Simulation summary

Eu3Sb4S9 (space group Pnma) was studied in revPBE+D3, where its unit cell volume equals 1455 Å³, its number of atoms in the cell equals 64 and its volume per atom equals 22.74 Å³.
Within PBE, GdAl3(BO3)4 (space group R32) is found to have a unit cell volume (hexagonal axes, Z = 3) of 559.8 Å³.
MoO2 (space group Fd-3m) was studied in SevenNet-l3i5 (machine-learned potential), where its unit cell volume (Z = 16) equals 731.8 Å³.
In3GaBi4 (space group P-43m) was studied in PET-MAD-S 1.6 (machine-learned potential), where its unit cell volume (8 atoms) equals 294.5 Å³ and its volume per atom equals 36.82 Å³.